Calculated properties

* Zr2Mn3Ni intermetallic (space group R-3m): r2SCAN unit cell volume (hexagonal axes, 18 atoms) 287.6 Å³
* MgCdInGa3O8 (space group R3m): PW91 unit cell volume (hexagonal axes) 511.2 Å³, number of formula units Z 3
* VFe2Ni3 (space group P4/mmm): SevenNet-0 (machine-learned potential) unit cell volume 69.08 Å³, number of atoms in the cell 6
* Ni3Cu intermetallic (space group P63/mmc): r2SCAN unit cell volume 85.84 Å³, number of atoms in the cell 8
* Li4AsCl (space group I41/amd): r2SCAN conventional cell volume 436.8 Å³, number of formula units Z 4, volume per atom 18.20 Å³
* thallium neptunium titanium sulfide Tl2Np2TiS6 (space group C2/m): r²SCAN+rVV10 unit cell volume 580.8 Å³, number of atoms in the cell 22
* Pb2SeTe (space group Cm): r²SCAN+rVV10 volume of the conventional unit cell 253.3 Å³, number of formula units Z 2, volume per atom 31.66 Å³
* Sc3Ag6LaKSbO12 (space group P312): r2SCAN unit-cell volume (24 atoms) 370.6 Å³
* Ru3Hf3SiP2 (space group P-62m): PBE cell volume 137.6 Å³, number of formula units Z 1
* ruthenium silicide RuSi (space group Pmmn): MACE-MPA-0 (machine-learned potential) (remark: doubtful: it relaxed to a cell whose proportions differ from the given one's by over 8%) unit cell volume 53.07 Å³, number of atoms in the cell 4
* sodium copper arsenide Na2CuAs (space group Cmcm): r²SCAN+rVV10 unit cell volume 325.9 Å³, number of formula units Z 4, volume per atom 20.37 Å³
* Mn(IO3)2 (space group P21): r2SCAN unit cell volume (18 atoms) 277.7 Å³